Computed values

With r²SCAN, we obtain for LaHgHfBi3 [P21/m] (remark: without LO-TO splitting) a top zone-centre optical mode of 135 cm⁻¹. Calculations on LaRu₂P₂ [I4/mmm] with GGA-PBEsol yield a lowest Γ-point phonon frequency excluding acoustic modes (imaginary reported as negative) of 99.69 cm⁻¹. Calculations on PuAl₃ [Pm3̄m] (+1.5% biaxial strain in the (001) plane) with r²SCAN yield a net magnetization of 0.00 Bohr magnetons per atom. Calculations on BaPtSn [P2₁3] with PBEsol + spin-orbit coupling yield an intrinsic resistivity at 300 K of 48.0 μΩ-cm. Calculations on RbKCdTe [F-43m] with GGA-PBEsol yield a directional harmonic mean hole mass ⟨1/mh*⟩⁻¹ of 0.409 m_0, an arithmetic mean of the Voigt and Reuss shear moduli of 9.08 GPa, an isotropic Young's modulus in the Voigt–Reuss–Hill (VRH) scheme of 22.85 GPa, a C11 of 23.26 GPa and a C12 of 11.98 GPa. With Boltzmann equation in r2SCAN+U, we obtain for γ-nickel orthosilicate (remark: without scattering by spins) a ratio of κph along the most conductive direction to that along the least conductive (300 K, Boltzmann equation, r²SCAN+U) of 1.00, a smallest principal value of the lattice thermal conductivity tensor at 300 K from the Boltzmann transport equation with r²SCAN+U of 28.49 W/mK and a mean phonon thermal conductivity κph at 300 K calculated using r2SCAN with a Hubbard U correction of 28.49 W/mK. With r²SCAN, we obtain for Ti₅Mn₄Ru [P4/mmm] a net magnetization of 0.35 Bohr magnetons per atom. Calculations on Al₀.₆₈Mg₀.₂₃B₀.₀₉O₁.₂₀₆N₀.₁₁₉ glass with r2SCAN+rVV10 (remark: a learned potential made the glass) yield a mass density ρm of 2.960 g/cm³, an E-modulus of 138.241 GPa, a ⟨CN_cation⟩ of 4.340, an average bond length of 1.835 angstrom and a formation energy E_f of -2.912 eV/atom.